First-principles data

Compound & Symmetry & System & Functional & Remark & Result \\
\hline
potassium strontium ruthenium oxide KSrRu2O8 & No. 12 & - & r2SCAN & - & magnetic moment per atom 0.25 μB per atom \\
zirconium titanium arsenide Zr3TiAs2 & No. 71 & - & r2SCAN & - & Zr 4d electron count per atom (filled states) 3.2; occupied Zr 4d band centre relative to EF -2.21 eV; Ti 3d electron count per atom (filled states) 3.0; occupied Ti 3d band centre relative to EF -1.57 eV; As 4s electron count per atom (filled states) 1.5; occupied As 4s band centre relative to EF -12.07 eV \\
rubidium cerium chloride RbCeCl4 & No. 62 & - & r2SCAN+U & - & V/N 27.6 Å^3/atom \\
Lu2Ti4O11 & C2/c & interstitial O, in the growth that favours it most & r2SCAN with HSE06 band edges & further charges may be stable & E_form (EF at midgap) 2.46 eV \\
PdAu5 intermetallic & No. 65 & - & r2SCAN & - & lowest ω_opt(Γ) (< 0 if imaginary) 70.95 1/cm \\
Bi3SbO2Te4 & No. 8 & - & r2SCAN+D3(BJ)-ATM & doubtful & directional harmonic mean hole mass ⟨1/mh*⟩⁻¹ 0.515 mₑ \\
SnGeSi & No. 156 & (0001) in-plane biaxial strain of -1% & PBEsol & - & V/N 25.1 Å^3/atom \\
Mg2Cd2Te3Se & No. 5 & electrons in the conduction band & HSE06 with spin–orbit coupling & - & 600 K Seebeck coefficient when doped to 1e+18 carriers per cubic centimeter -353 μV K⁻¹; 600 K Seebeck coefficient when doped to 1e+19 carriers per cubic centimeter -169 μV K⁻¹; 600 K Seebeck coefficient when doped to 1e+20 carriers per cubic centimeter -52 μV K⁻¹ \\
C14H14N4O4 & No. 2 & - & r2SCAN+rVV10 shifted to the HSE06 gap & - & static refractive index n(0) 1.78; high-frequency relative permittivity 3.18; n(589 nm) 1.84; long-wavelength birefringence 0.487; birefringence at 589 nm 0.568; Abbe number Vd 16 \\
h-BN & No. 194 & carbon-vacancy pair (CB–VB) & HSE06 & v_B(-3) may not be converged; v_B can rearrange into a lower defect & binding energy (> 0 is attractive) for n-type limit, EF = Ec 1.51 eV \\
tin niobium oxide Sn2Nb2O7 & No. 12 & electrons in the conduction band & HSE06 with spin–orbit coupling & - & 300 K Seebeck coefficient when doped to 1e+18 carriers per cubic centimeter -595 μV K⁻¹; 300 K Seebeck coefficient when doped to 1e+19 carriers per cubic centimeter -398 μV K⁻¹; 300 K Seebeck coefficient when doped to 1e+20 carriers per cubic centimeter -214 μV K⁻¹; 300 K Seebeck coefficient when doped to 1e+21 carriers per cubic centimeter -93 μV K⁻¹ \\
TiV2O4 & Fd-3m & (111) surface, ending in half a plane of V over 4 O, from the bulk band edges & r2SCAN+U & - & conduction band minimum below the vacuum level 1.87 eV \\
La6Ge2PTe3 & C2/m & - & r2SCAN+rVV10 & - & Im ε_inter at ħω = 0.5 eV 0.79; Im ε_inter at ħω = 0.75 eV 1.4; Im ε_inter at ħω = 1 eV 6.3; Im ε_inter at ħω = 1.25 eV 9.1; Im ε_inter at ħω = 1.5 eV 9.0; Im ε_inter at ħω = 2 eV 5.8 \\
strontium calcium selenide Sr3CaSe4 & No. 65 & T = 300 K & r2SCAN+rVV10 & - & frequency below which phonons contribute 50% of κL in 100 nm grains 78 1/cm; frequency below which phonons contribute 90% of κL in 100 nm grains 126 1/cm \\
strontium copper scandium sulfide SrCuScS3 & No. 63 & substitutional dysprosium impurity at the strontium site (DySr), defect formation energy minimized over growth conditions & r2SCAN with HSE06 band edges & - & E_form (EF at midgap) 0.54 eV \\
Sm3MnAlS7 & P63 & - & r2SCAN and HSE06 & - & elastic constant C11 114 GPa; elastic constant C12 35.9 GPa; elastic constant C13 48.1 GPa; elastic constant C33 85.2 GPa; elastic constant C44 41.4 GPa \\
GeC2N2Se2 & No. 2 & - & LDA & - & directional harmonic mean hole mass ⟨1/mh*⟩⁻¹ 0.744 mₑ \\
trigonal HfS2(0001) contacted by body-centered cubic Mo(110) & - & - & r2SCAN+rVV10 with HSE06 band edges & this method failed a lab check: a barrier's change between two metals on one substrate & n-type barrier height 0.20 eV; p-type barrier height 1.64 eV \\
Li4Ca(BO3)2 & Pnnm & - & r2SCAN & - & shear modulus 38.5 GPa; Young's modulus E 101 GPa; Poisson's ratio 0.31; mass density 2.40 g/cm^3; bulk modulus 85.7 GPa; universal anisotropy index A^U 0.48 \\
calcium zinc iron oxide CaZn3Fe8O16 & No. 5 & - & r2SCAN+U & - & maximum magnetic moment on an individual atom 3.99 μB; E(lowest non-FM order) − E(FM) -75 meV per magnetic atom \\
C4H18B10N2 & No. 15 & - & HSE06 & - & theoretical band-gap energy 3.91 eV \\
SnGe3O8 & No. 71 & 119Sn nuclear gamma resonance (NGR) spectrum & r2SCAN & - & Sn IS vs. CaSnO3 or SnO2 -0.01 mm/s; quadrupole splitting ΔEQ of Sn -0.54 mm/s; zz component of the Sn electric-field-gradient tensor in its principal axis system 5.95 ×10²¹ V/m²; EFG asymmetry (Sn) 0.75 \\
cobalt aluminum silicide Co2AlSi2 & No. 164 & +3.38% shear, axes [1-100] and [11-20] & PBEsol & - & theoretical band-gap energy 0.00 eV \\
NiZn2Si2 & C2/m & - & r2SCAN & - & Ni 3d electron count per atom (filled states) 9.0; occupied Ni 3d band centre relative to EF -2.79 eV; Zn 3d electron count per atom (filled states) 10; occupied Zn 3d band centre relative to EF -7.73 eV; Si 3p electron count per atom (filled states) 3.3; occupied Si 3p band centre relative to EF -4.46 eV \\
yttrium nickel arsenide YNi4As & No. 65 & - & r2SCAN & - & product of resistivity and electron mean free path along the least favourable axis 13.1 ×10⁻¹⁶ Ω m² \\
potassium lead tin chloride K2PbSnCl6 & No. 146 & - & r2SCAN+rVV10 & - & E above hull 45 meV per atom; atomisation energy per atom 3.32 eV/atom; mass density 3.26 g/cm^3; formation energy E_f calculated with spin–orbit coupling (SOC) -1.662 eV/atom \\
CaLa2Ni6Pt3 intermetallic & No. 166 & - & r2SCAN with spin–orbit coupling & - & μ_orb of Ni (spins ∥ c) 0.021 μB \\
NiAgBi4 intermetallic & No. 123 & - & MACE-MPA-0 (machine-learned potential) & - & V/N 27.3 Å^3/atom \\
NaBa2Y3Ag3Te9 & Cmcm & - & r2SCAN & - & mass density 5.84 g/cm^3; formation energy ΔEcp relative to the most competing phases 27 meV per atom; atomisation energy per atom 3.92 eV/atom; DOS at EF 0.24 per eV per atom \\
BaAu2InSn & I-4m2 & - & PBEsol & - & formation energy per atom -0.59 eV/atom \\
GaPS3Se & P1 & - & r2SCAN & - & average high-frequency dielectric constant 5.465; static refractive index n(0) averaged over directions 2.338 \\
magnesium cadmium vanadium oxide Mg2CdV2O8 & No. 14 & - & r2SCAN & - & phononic thermal conductivity κph parallel to the crystallographic a axis at room temperature from the BTE at the r2SCAN level 2.13 W/(m·K); r2SCAN lattice thermal conductivity κL in the b direction at room temperature from the phonon Boltzmann equation 2.10 W/(m·K); lattice thermal conductivity along [001] at room temperature obtained by solving the BTE with r2SCAN force constants 3.10 W/(m·K); thermal-conductivity-weighted median phonon mean free path at room temperature from r2SCAN BTE calculations 26.5 nm; direction-averaged phonon thermal conductivity of the isotopically pure crystal at room temperature from the Boltzmann transport equation with r2SCAN 2.45 W/(m·K); four-phonon scattering fraction for heat-carrying modes at room temperature from the Boltzmann transport equation with r2SCAN 11.1 % \\